crystal, symmetry, theory, result
Y7Ge, "P21/c, #14", r²SCAN, conventional cell volume (Z = 8) 2015 Å³
SnPbGe2, P-4m2, LAK, volume of the conventional unit cell 130.4 Å³; number of atoms in the cell 4
ordered Sn0.5Si3Ge2.5C, "R3m, #160", GFN1-xTB (tight binding), "volume of the unit cell (hexagonal axes, 42 atoms) 840.5 Å³"
Na3CaB5O10, "P-1, #2", r²SCAN, volume of the unit cell 439.7 Å³; number of formula units Z 2
LuScGaN3, "I4mm, #107", GGA-PBEsol, unit cell volume 136.9 Å³; number of formula units Z 2
Li2CoMn3O8, R-3m, PET-OMat-S (machine-learned potential), "volume of the conventional unit cell (hexagonal axes, 42 atoms) 419.4 Å³"
Cu2TlAlS4, "I-42m, #121", PET-OMAD-S (machine-learned potential), cell volume V 316.6 Å³; number of atoms in the cell 16; volume per atom 19.79 Å³
AlB2-type ThAl2, -, r²SCAN+rVV10, conventional cell volume 69.85 Å³; number of formula units Z 1; volume per atom 23.28 Å³
Ba3Ca, "Cmmm, #65", MS1, volume of the unit cell 482.0 Å³; number of formula units Z 2
AuCoO2, "R-3m, #166", GGA-PBEsol, cell volume V (hexagonal axes) 129.2 Å³; number of formula units Z 3
NaDyO2, "R-3m, #166", SevenNet-0 (machine-learned potential), conventional cell volume (hexagonal axes) 170.9 Å³; number of atoms in the cell 12
Be2SeS, "Imma, #74", PET-OMAD-S+D3(BJ) (machine-learned potential), volume of the conventional unit cell 252.8 Å³; number of formula units Z 4
W3Au, "Pm-3n, #223", PET-OMAD-S (machine-learned potential), unit cell volume (Z = 2) 126.7 Å³; volume per atom 15.83 Å³
TaTiSi2, "Cmmm, #65", PET-OMat-S (machine-learned potential), cell volume (Z = 2) 123.3 Å³; volume per atom 15.42 Å³
Sc5Zr2Ta3Os10, "R3m, #160", r²SCAN, volume of the unit cell (hexagonal axes) 984.6 Å³; number of atoms in the cell 60
perovskite KMgF3, -, GGA-PBEsol, conventional cell volume 63.62 Å³; number of atoms in the cell 5